Within PBEsol, quasi-harmonic to first order, at constant pressure, with the electrons' part, if any, HgZnTe2 (I-42d) is found to have a heat capacity at constant pressure at 300 K by PBEsol of 97.6 J/(mol K).
PmRu2CP (Cmcm) was studied in PBEsol, quasi-harmonic to first order, at constant pressure, where its heat capacity at constant pressure at 300 K by PBEsol equals 107.0 J/(mol K).
LiCo(CO3)2 (P-31c) was studied in PBEsol, quasi-harmonic to first order, at constant pressure, where its heat capacity at constant pressure at 300 K by PBEsol equals 152 J/(mol K).
Lu2NiBeB8 (Amm2) was studied in PBEsol, quasi-harmonic to first order, at constant pressure, with the electrons' part, if any, where its heat capacity at constant pressure at 300 K by PBEsol equals 199 J/(mol K).
Cs2NaRhF6 (Fm-3m) was studied in PBEsol, quasi-harmonic to first order, at constant pressure, with the electrons' part, if any, where its heat capacity at constant pressure at 300 K by PBEsol equals 233 J/(mol K).
Within PBEsol, quasi-harmonic to first order, at constant pressure, with the electrons' part, if any, CaMgTl2 (Fm-3m) is found to have a heat capacity at constant pressure at 300 K by PBEsol of 102.0 J/(mol K).
SmRhSi3 (I4mm) was studied in PBEsol, quasi-harmonic to first order, at constant pressure, with the electrons' part, if any, where its heat capacity at constant pressure at 300 K by PBEsol equals 114.0 J/(mol K).
Nb2SnC MAX phase (P63/mmc) was studied in PBEsol, quasi-harmonic to first order, at constant pressure, where its heat capacity at constant pressure at 300 K by PBEsol equals 86.0 J/(mol K).
Within PBEsol, quasi-harmonic to first order, at constant pressure, zirconium monophosphide (ZrP) (Fm-3m) is found to have a heat capacity at constant pressure at 300 K by PBEsol of 45.6 J/(mol K).
Within PBEsol, quasi-harmonic to first order, at constant pressure, with the electrons' part, if any, CaBe2Ge2-type NdNi2As2 is found to have a heat capacity at constant pressure at 300 K by PBEsol of 122.0 J/(mol K).
Within PBEsol, quasi-harmonic to first order, at constant pressure, with the electrons' part, if any, Ga4AlGeSb4 (I-4) is found to have a heat capacity at constant pressure at 300 K by PBEsol of 239 J/(mol K).
Li4HgP2 (R3m) was studied in PBEsol, quasi-harmonic to first order, at constant pressure, with the electrons' part, if any, where its heat capacity at constant pressure at 300 K by PBEsol equals 158.9 J/(mol K).